Ru3Cr (P63/mmc); r²SCAN; dNN(Cr–Ru) 2.63 Å